DFT results

compound & symmetry & functional & result \\
\hline
tetragonal Sr$_4$LaBiTe$_4$ (strontium lanthanum bismuth telluride) & #87 & r2SCAN meta-GGA & unit cell volume 751.6 Å³; number of formula units Z 2 \\
orthorhombic Tl$_2$PdF$_3$I & #38 & DFT (PBEsol) & unit cell volume (Z = 2) 307.9 Å³ \\
orthorhombic Hf$_2$CoNi$_2$Si$_4$ (hafnium cobalt nickel silicide) & #44 & r2SCAN meta-GGA & cell volume (18 atoms) 274.6 Å³ \\
GaAl2AsSb2 & P3m1 & DFT (PBE) & unit cell volume (Z = 1) 167.1 Å³ \\
orthorhombic Sc$_4$Bi$_2$AsTe & #65 & optB86b-vdW & volume of the conventional unit cell (Z = 2) 395.3 Å³ \\
hexagonal IrB (iridium boride) & #194 & rSCAN & volume of the unit cell 41.96 Å³; number of atoms in the cell 4 \\
Zn3Ti2O7 & Cmc21 & r2SCAN meta-GGA & volume of the conventional unit cell (Z = 4) 488.6 Å³ \\
trigonal ZnMnO$_2$ (zinc manganese oxide) & #156 & r2SCAN+U & unit cell volume (Z = 1) 50.24 Å³; volume per atom 12.56 Å³ \\
cubic intermetallic ZrPdCuIn & #216 & MS-PBEl & volume of the unit cell 273.3 Å³; number of formula units Z 4 \\
rhombohedral LaLuS$_2$ (lanthanum lutetium sulfide) & #166 & r2SCAN+rVV10 & conventional cell volume (hexagonal axes, 12 atoms) 264.4 Å³; volume per atom 22.03 Å³ \\
hexagonal Ti$_3$C$_2$P & #194 & r2SCAN meta-GGA & cell volume V 141.0 Å³; number of atoms in the cell 12 \\
B4SbAs2P & P-42m & GFN1-xTB (tight binding) & unit cell volume (8 atoms) 108.8 Å³; volume per atom 13.60 Å³ \\
CsBrI6 & R-3m & r2SCAN meta-GGA & cell volume (hexagonal axes, Z = 3) 1193 Å³ \\
BaNd4Se6 & Cmcm & r2SCAN+rVV10 & cell volume V 1279 Å³; number of formula units Z 4 \\
tetragonal Si$_3$C$_2$Ge & #119 & PET-MAD-S 1.6 (machine-learned potential) & volume of the unit cell 157.4 Å³; number of atoms in the cell 12 \\
cubic Ba$_2$ZrGeO$_6$ & #225 & DFT-LDA & unit cell volume 513.7 Å³; number of atoms in the cell 40 \\